First-principles data

Compound & Symmetry & Case & Method & Result \\
\hline
GeSb$_2$Se$_4$ & R3m & neutral missing Se atom (VSe) (site 1 of 4), 28-atom cell & vdW-DF-cx & calculated energy separation between the highest filled and lowest empty states 0.000 eV \\
Ti$_3$Sn$_3$N$_8$ & P$\bar{6}$ & N-site C (CN) (next to 3 Ti), 6.25% C & HSEsol & calculated energy separation between the highest filled and lowest empty states 1.539 eV; net μ$_{spin}$ per cell 1 Bohr magnetons; maximum atom-resolved spin moment 0.316 Bohr magnetons \\
SnPtS$_2$Se$_2$ & P3m1 & - & revTPSS & calculated energy separation between the highest filled and lowest empty states 0.018 eV \\
Sn$_2$Ge$_3$Si$_3$ & P3m1 & Ge-site Ga (GaGe) (site 3 of 3), 1 in 12 & DFT-LDA & calculated energy separation between the highest filled and lowest empty states 0.000 eV \\
Ge$_5$Si$_9$ & R3m & neutral missing Ge atom (VGe) (site 2 of 5), 42-atom cell & GFN1-xTB (tight binding) & calculated energy separation between the highest filled and lowest empty states 0.000 eV \\
SrHfCu$_{10}$ & P6/mmm & neutral missing Cu atom (VCu) (site 1 of 3), 36-atom cell & DFT (r2SCAN) & calculated energy separation between the highest filled and lowest empty states 0.000 eV \\
InAlPSb & R3m & neutral missing P atom (VP), 28-atom cell & WC & calculated energy separation between the highest filled and lowest empty states 0.000 eV \\